monoclinic Sn5Au2Sr5 (C2/m), neutral Sr vacancy (VSr) (next to 1 Au, 8 Sn and 5 Sr), 36-atom supercell, referenced to the pure elements
functional: DFT (r2SCAN)
energy of formation: 2.3 eV

CaIn5O8 (F-43m), neutral Ca vacancy, 56-atom cell, from the pure elements
functional: SevenNet-0 (machine-learned potential)
energy of formation: 4.9 eV

hexagonal GaPtZr (P63/mmc), neutral Ga vacancy (VGa), 36-atom supercell, referenced to the pure elements
functional: PET-MAD-S 1.6 (machine-learned potential)
energy of formation: 2.1 eV

orthorhombic AlIn2N2As (Imm2), neutral N on the As site (NAs), 30-atom supercell, referenced to the pure elements
functional: SevenNet-l3i5 (machine-learned potential)
energy of formation: -0.3 eV

HfSeTe, neutral Hf vacancy (VHf) (next to 3 Se and 3 Te) in a sheet, 27-atom supercell, referenced to the pure elements
functional: PET-OMat-S+D3(BJ) (machine-learned potential)
energy of formation: 4.8 eV

GeSi3 (Pmm2), neutral Si vacancy (next to 2 Ge and 2 Si), 32-atom cell, Ge-rich
functional: DFT (r2SCAN)
energy of formation: 3.5 eV

orthorhombic Hf5C4N (Immm), neutral N vacancy (VN), N-rich chemical potentials
functional: DFT (r2SCAN)
energy of formation: 3.7 eV

Ag2RhCl6 (R-3), neutral O interstitial, 36-atom cell, from the pure elements
functional: rVV10
energy of formation: 2.2 eV

orthorhombic FeBiBa2Se5 (Pnma), neutral Bi vacancy (VBi), Bi-rich chemical potentials
functional: r2SCAN+rVV10
energy of formation: 2.5 eV

rhombohedral Ga4BAs4Sb (R3m), neutral As vacancy (VAs) (site 1 of 4), 40-atom supercell, referenced to the pure elements
functional: PET-OMat-S (machine-learned potential)
energy of formation: 1.2 eV

HoPtGe (Pnma), neutral Ho vacancy, Ho-rich
functional: DFT (r2SCAN)
energy of formation: 4.0 eV

rhombohedral Ge9Si7 (R3m), neutral Ge vacancy (VGe) (site 1 of 9), 48-atom cell, Ge-rich growth conditions
functional: PET-MAD-S 1.6 (machine-learned potential)
energy of formation: 2.6 eV

orthorhombic FeCrCoO4 (Imma), neutral native O interstitial (O_i), 28-atom supercell, referenced to the pure elements
functional: DFT-PBEsol
remark: not the ground state; doubtful
energy of formation: 1.9 eV

tetragonal ZnSr2Ba (P4mm), neutral Zn vacancy (VZn), 32-atom supercell, referenced to the pure elements
functional: r2SCAN+SOC
remark: doubtful: it includes the strain energy of another functional's geometry
energy of formation: 0.6 eV

monoclinic Mo4S2Se5Te (Pm), neutral Te on the Mo site (TeMo) (next to 2 S, 3 Se and 1 Te), 24-atom supercell, referenced to the pure elements
functional: PET-OMat-S+D3(BJ) (machine-learned potential)
energy of formation: 4.9 eV

tetragonal CoMgS2 (I-42d), neutral S vacancy (VS), S-rich chemical potentials
functional: DFT (r2SCAN)
energy of formation: 4.5 eV

tetragonal Mo2WNbSi8 (I4/mmm), neutral W on the Mo site (WMo), 24-atom supercell, referenced to the pure elements
functional: PET-OMat-S (machine-learned potential)
energy of formation: 0.5 eV

orthorhombic ZnCd2Se3 (Imm2), neutral Zn vacancy (VZn), Zn-rich chemical potentials
functional: DFT (r2SCAN)
energy of formation: 3.8 eV

triclinic Cu3YP2 (P-1), neutral Y vacancy (VY), 24-atom supercell, referenced to the pure elements
functional: PET-OMat-S (machine-learned potential)
energy of formation: 3.1 eV

monoclinic NiZr4S8 (C2/m), neutral S vacancy (VS) (site 3 of 3), 26-atom supercell, referenced to the pure elements
functional: DFT-PBEsol
energy of formation: 3.3 eV

hexagonal GaZnMn4C2 (P-6m2), neutral C vacancy (VC), 32-atom supercell, referenced to the pure elements
functional: PET-OMat-S (machine-learned potential)
energy of formation: 1.3 eV

monoclinic AuPd5 (C2/m), neutral Au on the Pd site (AuPd) (site 3 of 3), 36-atom cell, Au-rich growth conditions
functional: DFT-PBEsol
energy of formation: -0.1 eV

tetragonal Cu4ScP2 (P42/mnm), neutral Cu on the Sc site (CuSc), 28-atom supercell, referenced to the pure elements
functional: DFT (r2SCAN)
energy of formation: 3.7 eV

Zr2Ta3Si4 (P21/c), neutral Ta vacancy (14-fold site), 36-atom cell, from the pure elements
functional: rev-vdW-DF2
remark: doubtful: it includes the strain energy of another functional's geometry
energy of formation: 3.1 eV

La3GeN (C2/m), neutral La vacancy (14-fold site), 30-atom cell, from the pure elements
functional: DFT (r2SCAN)
energy of formation: 1.1 eV

BeGePAs (Cc), neutral Ge-on-As antisite, 40-atom cell, from the pure elements
functional: PBEsol+D3
remark: doubtful: it includes the strain energy of another functional's geometry
energy of formation: 1.2 eV

monoclinic Bi4Ga4CdS (Cm), neutral Bi vacancy (VBi) (site 3 of 4), 30-atom supercell, referenced to the pure elements
functional: SOGGA
remark: doubtful: it includes the strain energy of another functional's geometry
energy of formation: 1.7 eV

hexagonal Os3YB2 (P6/mmm), neutral Y vacancy (VY), 36-atom supercell, referenced to the pure elements
functional: MACE-MPA-0 (machine-learned potential)
energy of formation: 3.7 eV

SrZn4Ge3 (P4/mmm), neutral Sr vacancy, 32-atom cell, from the pure elements
functional: hybrid DFT (HSE06)
remark: doubtful: it includes the strain energy of another functional's geometry
energy of formation: 2.7 eV

SrSc2S4 (Pnma), neutral Sr vacancy, Sr-rich
functional: DFT (r2SCAN)
energy of formation: 6.9 eV

In8N3P2As3 (Pm), neutral P vacancy (site 2 of 2), 32-atom cell, from the pure elements
functional: DFT (r2SCAN)
remark: doubtful
energy of formation: 1.5 eV

SrGd2O4 (Fd-3m), neutral Gd-on-Sr antisite, 28-atom cell, from the pure elements
functional: DFT (r2SCAN)
energy of formation: 0.8 eV